Simulation summary

Q: What does DFT-HSE06 give for YAu2 [I4/mmm]?
A: The a is 3.725 Å and the c-axis lattice parameter is 9.028 Å.
Experimentally, it has a = 3.691, c = 8.959 Å (MoSi2 type).

Task: estimate the DFT-PBEsol result for Mg2FeH6 [Fm-3m].
Answer: a 6.336 Å, ρ_calc 2.885 g/cm3 and mean nearest-neighbor separation 1.705 Å
In the lab, it shows a = 6.446 Å (K2PtCl6 type) and a density of 2.72 g/cm³.